First-principles data

## tetragonal Sr2NiH5 [No. 107]
r2SCAN meta-GGA results
3d orbital population per Ni atom (occupied states): 8.9
band center ε_3d − E_VBM of occupied Ni states: -2.40 eV
1s orbital population per H atom (occupied states): 1.5
band center ε_1s − E_VBM of occupied H states: -4.50 eV